Simulation summary

| Compound | Symmetry | Case | Method | Remark | Result |
|---|---|---|---|---|---|
| RuPrGe | P4/nmm | - | DFT-r2SCAN | - | resistivity ρa at room temperature 67 micro-ohm cm; c-axis resistivity at room temperature 52 micro-ohm cm |
| NbY2KO6 | R3 | - | DFT-r2SCAN | - | enthalpy of formation -3.3 eV per atom |
| Fe4MnTi(10-12) surface | P-3m1 | - | DFT-r2SCAN | - | surface energy γ 2.2 J m⁻² |
| Ru3ZrHf2 | P-3m1 | - | DFT-r2SCAN | - | interband contribution to ε2 at 3 eV 18; interband contribution to ε2 at 5 eV 16 |
| Na2CaP2O7 (disodium calcium diphosphate) | P-1 | - | r2SCAN shifted to the HSE06 gap | - | long-wavelength index of refraction 1.55; electronic dielectric constant 2.40; refractive index at 589 nm 1.56; double refraction at long wavelengths 0.011; refractive-index anisotropy at 589 nm 0.012; Abbe number 77 |
| Mo2I | P-3m1 | - | DFT-r2SCAN | - | vF (rms) 6.30 10⁵ m/s |
| PbBi2S4 | Pnma | - | rVV10 | - | stiffness matrix element C33 83.1 GPa; stiffness matrix element C44 34.6 GPa; stiffness matrix element C66 22.0 GPa |
| CsMnCr(CN)6 | F-43m | - | DFT-r2SCAN | - | Bader partial charge averaged over Cs sites 0.93 e; Bader partial charge averaged over Mn sites 1.63 e; Bader partial charge averaged over Cr sites 1.66 e; Bader partial charge averaged over C sites 0.77 e; Bader partial charge averaged over N sites -1.47 e |
| Au2Pt7Sr3 | C2/m | neutral platinum on the gold site, vs. pure elements, 36 atoms/cell | vdW-DF3-opt1 | doubtful: it includes the strain energy of another functional's geometry | E_f 0.0 eV |
| Co3Zr2Ge | P6_3/mmc | - | DFT-r2SCAN | - | (ρλ)_max (worst transport axis) 25.9 ×10⁻¹⁶ Ω m² |
| beta-iron disilicide | - | substitutional carbon impurity at the silicon site, Wyckoff site 16g, x = 0.13, y = 0.04, z = 0.73 | r2SCAN with HSE06 band edges | - | transition level ε(+/0) measured from the VBM 0.39 eV; transition level ε(+/0) measured down from the CBM 1.21 eV |
| Ti8MgO16 | P1 | - | r2SCAN+U | - | stiffness matrix element C24 -19.2 GPa; stiffness matrix element C25 -23.1 GPa; stiffness matrix element C26 -26.0 GPa; stiffness matrix element C34 -17.7 GPa; stiffness matrix element C35 -16.5 GPa; stiffness matrix element C36 -21.4 GPa |
| Ir2LaAs2 | P4/nmm | - | DFT-r2SCAN | - | D(EF) with spin-orbit interaction 0.53 per eV per atom |
| IrRu6V5 | Immm | - | DFT-r2SCAN | - | cell volume per atom 14 Å³/atom |
| Ga4Zn3PtBa2 | P-4m2 | - | DFT-r2SCAN | - | barium 5d density of states at the Fermi energy per eV per barium atom 0.57; platinum 5d density of states at the Fermi energy per eV per platinum atom 0.29; zinc 3d density of states at the Fermi energy per eV per zinc atom 0.013; gallium 4s density of states at the Fermi energy per eV per gallium atom 0.048; gallium 4p density of states at the Fermi energy per eV per gallium atom 0.49 |
| stannite CdAg2GeSe4 | I-42m | - | r2SCAN with spin–orbit coupling | The undoped crystal's own electrons and holes change the coefficient by 10 μV/K or more up to 10¹⁹ per cm³ at 600 K and up to 10²⁰ at 900 K, and the second set's often at heavier doping and lower temperature too. Those values, of which some even have their sign reversed, hang on the gap, and on giving electrons and holes the same relaxation time. r2SCAN usually makes a gap too narrow. HSE06 gives these bands a gap of 0.81 eV | intrinsic σ/τ along the a axis at room temperature 0.0074 ×10¹⁸ per Ω m s; intrinsic σ/τ along the a axis at 600 K 0.28 ×10¹⁸ per Ω m s; intrinsic σ/τ along the a axis at 900 K 1.1 ×10¹⁸ per Ω m s; ratio of c-axis electrical conductivity to relaxation time at room temperature without doping 0.0052 ×10¹⁸ per Ω m s; ratio of c-axis electrical conductivity to relaxation time at 600 K without doping 0.21 ×10¹⁸ per Ω m s; ratio of c-axis electrical conductivity to relaxation time at 900 K without doping 0.91 ×10¹⁸ per Ω m s |